{"compound": "ZrTiAl2", "space_group": "P4/mmm", "method": "r²SCAN", "field gradient Vzz (Zr) [×10²¹ V/m²]": 1.45, "field gradient's asymmetry (Zr)": 0.75, "quadrupole coupling size (Zr) [MHz]": 6.19, "highest NQR line (Zr) [MHz]": 1.71, "field gradient Vzz (Ti) [×10²¹ V/m²]": 1.81, "field gradient's asymmetry (Ti)": 0.47}
{"compound": "Li4MnSi2O7", "space_group": "Cc", "method": "r²SCAN+U", "field gradient Vzz (Mn) [×10²¹ V/m²]": 2.20, "field gradient's asymmetry (Mn)": 0.48, "quadrupole coupling size (Mn) [MHz]": 17.5, "highest NQR line (Mn) [MHz]": 5.05}
{"compound": "Ca4CuIn3", "space_group": "P4/mmm", "method": "r²SCAN", "field gradient Vzz (Cu) [×10²¹ V/m²]": -0.55, "field gradient's asymmetry (Cu)": 0.00, "quadrupole coupling size (Cu) [MHz]": 2.95, "highest NQR line (Cu) [MHz]": 1.47}
{"compound": "Ca2Cu2ThS5", "space_group": "C2/m", "method": "r²SCAN", "field gradient Vzz (Ca) [×10²¹ V/m²]": 2.97, "field gradient's asymmetry (Ca)": 0.42, "quadrupole coupling size (Ca) [MHz]": 2.93, "highest NQR line (Ca) [MHz]": 0.616, "field gradient Vzz (Cu) [×10²¹ V/m²]": 1.10, "field gradient's asymmetry (Cu)": 0.00}
{"compound": "Ti2Cr3Si", "space_group": "R-3m", "method": "r²SCAN", "field gradient Vzz (Ti) [×10²¹ V/m²]": -1.47, "field gradient's asymmetry (Ti)": 0.00, "quadrupole coupling size (Ti) [MHz]": 8.79, "highest NQR line (Ti) [MHz]": 1.88, "field gradient Vzz (Cr) [×10²¹ V/m²]": 2.94, "field gradient's asymmetry (Cr)": 0.32}
{"compound": "Pb2TiO(SeO3)2ClF", "space_group": "P2_1", "method": "r²SCAN", "field gradient Vzz (Ti) [×10²¹ V/m²]": -1.96, "field gradient's asymmetry (Ti)": 0.60, "quadrupole coupling size (Ti) [MHz]": 11.7, "highest NQR line (Ti) [MHz]": 2.42, "field gradient Vzz (Cl) [×10²¹ V/m²]": -2.25, "field gradient's asymmetry (Cl)": 0.38}
{"compound": "Nb3AuC2", "space_group": "P6_3/mmc", "method": "r²SCAN", "field gradient Vzz (C) [×10²¹ V/m²]": 0.47, "field gradient's asymmetry (C)": 0.00}
{"compound": "C22H42Cl4N4Pd", "space_group": "C2/m", "method": "r²SCAN+rVV10", "field gradient Vzz (Cl) [×10²¹ V/m²]": 18.6, "field gradient's asymmetry (Cl)": 0.16, "quadrupole coupling size (Cl) [MHz]": 36.7, "highest NQR line (Cl) [MHz]": 18.4}
{"compound": "MgAl2Te2Se2", "space_group": "P1", "method": "r²SCAN+rVV10", "field gradient Vzz (Mg) [×10²¹ V/m²]": 0.54, "field gradient's asymmetry (Mg)": 0.33, "quadrupole coupling size (Mg) [MHz]": 2.59, "highest NQR line (Mg) [MHz]": 0.760}
{"compound": "magnesium telluride", "space_group": "R-3m", "method": "r²SCAN+rVV10", "field gradient Vzz (Mg) [×10²¹ V/m²]": 0.45, "field gradient's asymmetry (Mg)": 0.00, "quadrupole coupling size (Mg) [MHz]": 2.15, "highest NQR line (Mg) [MHz]": 0.644, "field gradient Vzz (Te) [×10²¹ V/m²]": -2.46, "field gradient's asymmetry (Te)": 0.00}
{"compound": "Na3InPu3Se8", "space_group": "R-3m", "method": "r²SCAN+rVV10", "field gradient Vzz (Na) [×10²¹ V/m²]": -0.12, "field gradient's asymmetry (Na)": 0.31, "quadrupole coupling size (Na) [MHz]": 0.300, "highest NQR line (Na) [MHz]": 0.152, "field gradient Vzz (In) [×10²¹ V/m²]": -0.68, "field gradient's asymmetry (In)": 0.00}
{"compound": "La2PSe", "space_group": "R-3m", "method": "r²SCAN+rVV10", "field gradient Vzz (Se) [×10²¹ V/m²]": -0.69, "field gradient's asymmetry (Se)": 0.00}